## Sr$_{2}$Ga$_{2}$Si [C2/m, #12]
r²SCAN results
G: 32.2 GPa
elastic modulus (E): 77.8 GPa
ν: 0.21
calculated density: 4.29 g/cm^3
bulk modulus −V(∂P/∂V): 43.1 GPa
Ranganathan–Ostoja-Starzewski anisotropy index: 0.96